Calculated properties

[r2SCAN+rVV10 with HSE06 band edges] neodymium oxysulfide (0001) (P3̄m1)/molybdenum diselenide (0001) (P6₃/mmc) junction (remark: 4f levels left out): valence offset (film less substrate) = -0.554 eV, conduction offset (film less substrate) = 1.94 eV
[r2SCAN+U] (111) Na₂MnS₂O₈ surface (space group #15), Na termination above O: empty surface states below conduction bottom = 0.70 eV, tensile surface stress averaged over directions = 0.2 N/m
[r2SCAN+SOC] filled skutterudite Pt₄LaGe₁₂: density of states within about 0.4 eV of the Fermi level = 0.445 states/eV per atom
[DFT (PBEsol)] MgRb₄P₂ (space group #166): elastic Debye temperature = 158.7 K
[r2SCAN meta-GGA] NiCoP (space group #129): absorption of a small sphere in water (400 to 700 nm) = 15 μm²/μm³, absorption of a small sphere in water (700 to 1350 nm) = 3.8 μm²/μm³
[r2SCAN meta-GGA] Ga₇Fe₅Zr (space group #44): resistivity times mean free path along worst axis = 21.5 ×10⁻¹⁶ Ω m², spin polarisation of current = 50 %
[r2SCAN+rVV10] (001) Sn₄Mn surface (space group #139): surface energy = 0.77 J/m2
[r2SCAN meta-GGA] Rh₂Y₂O₇ (space group #227): Curie temperature = 182 K, mean field temperature = 308 K, Curie Weiss temperature = 308 K, magnon bandwidth = 220 meV
[DFT-LDA] Al₂Co₃Nb (space group #123): volume = 11.7 Å³/atom
[mBEEF] ordered Ge₀.₇₅Sn₀.₂₅Se₀.₅Te₀.₅ (space group #99), +1.6% uniaxial deformation along [110], cell otherwise fixed: energy relative to the unstrained cell = 2.696 meV/atom, uniaxial stress, positive in tension = 1.991 GPa
[DFT (PBEsol)] RhNaCs₂I₄Br₂ (space group #12), using the Rb₂NaRhI₄Br₂ cell parameters (remark: without LO-TO splitting): top optical phonon = 243 cm-1
[PET-MAD-S 1.6+D3(BJ) (machine-learned potential)] ordered Mg₀.₅Cd₀.₅S₀.₅Se₀.₅ (space group #25), (010) biaxial strain, ε = +0.8%: volume = 25.4 Å³/atom
[DFT (PBEsol)] SnCdNa₂Se₄ (space group #82): volume = 30.1 Å³/atom
[HSE06 hybrid DFT] Pd₅YSi (space group #123), Au dopant on a Pd site (Au_Pd) (12-fold site), on 1 of 20 sublattice sites: substitution energy = 0.68 eV
[r2SCAN meta-GGA] Sn₂Al₃CuCa₃ (space group #189): shear modulus = 42.2 GPa, Young's modulus = 102 GPa, Poisson ratio = 0.20, density = 4.09 g/cm³, hydrostatic bulk modulus = 57.0 GPa, universal anisotropy index = 0.27
[DFT (PBEsol)] L12 Cu₃Al, under an applied pressure of 3 GPa: lowest optical phonon at the zone centre (negative if imaginary) = 171.9 cm⁻¹
[r2SCAN meta-GGA] 6-MnP4 (space group P-1), (010) surface, ending in MnP4 over MnP2, from the bulk band edges: surface electron affinity = 4.30 eV
[r2SCAN + SOC] Ga₂Rh₄CoFe (space group #123): orbital moments (spins along c, Co) = 0.099 μB, orbital moments (spins along a, Co) = 0.099 μB
[r2SCAN meta-GGA] RhCaAs (space group #139): mean interband ε2 from 800 to 2500 nm = 18
[r2SCAN + SOC] CaB₅O₇F₃ (space group #36): valence spin splitting = 0.00 meV, conduction spin splitting = 0.00 meV
[BLYP] BiAuCa (space group #166), neutral Au antisite on the Bi site (Au_Bi), supercell of 24 atoms: density of states within about 0.4 eV of the Fermi level = 0.179 states/eV per atom
[r2SCAN meta-GGA] Ga₂Ir₄FeMg (space group #123): plasma frequency = 4.64 eV, rms Fermi velocity = 8.39 ×10⁵ m/s, resistivity times mean free path = 20.2 ×10⁻¹⁶ Ω m², lowest plasma frequency = 4.02 eV, highest plasma frequency = 4.92 eV, resistivity times mean free path along best axis = 18.2 ×10⁻¹⁶ Ω m²
[r2SCAN meta-GGA] Na3RuO4 (space group C2/m) (remark: without LO-TO splitting): top optical phonon = 715 cm-1
[r2SCAN meta-GGA] HgNa₂SiS₄ (space group #121), under uniaxial strain of -1.5% in the [110] direction: calculated smallest direct gap = 2.061 eV